Computed values

Crystal; Space group; Method; Computed band-gap energy [eV]
TlCrS2; P21/m; DFT-HSE06; 1.10